Calculated properties

Task: estimate the r²SCAN result for orthorhombic LaYGe3 [#63].
Answer: calculated band gap 0.0 eV

Task: estimate the r2SCAN+U result for triclinic LiNi(SO4)(OH) [#2].
Answer: density 3.37 g/cm³ and energy above competing phases 18 meV/atom

Task: estimate the r2SCAN+rVV10 result for PdTeBr6 [C2/c].
Answer: volume 31 Å³/atom

Task: estimate the GGA-PBEsol result for trigonal Ga3N2P [#156] (remark: doubtful).
Answer: phonon-limited resistivity at 300 K 27 μΩ cm

Q: What does PBEsol+D3 give for tetragonal MgCdS2 [#115] ((001) in-plane biaxial strain of +3%)?
A: The volume is 23 Å³/atom.

Task: estimate the r²SCAN result for Na2CaGeO4 [P213].
Answer: formation energy -2.2 eV/atom

Task: estimate the PET-OMAD-S (machine-learned potential) result for trigonal SrGaSnH [#156].
Answer: shear modulus (Hill average) 27.67 GPa, Young's modulus (Hill average) 68.06 GPa, elastic constant C11 99.89 GPa, elastic constant C12 28.72 GPa, elastic constant C13 24.90 GPa and elastic constant C33 47.05 GPa

Q: What does rev-vdW-DF2 give for orthorhombic ZnBe(CN2)2 [#21]?
A: The formation energy is -0.3 eV/atom.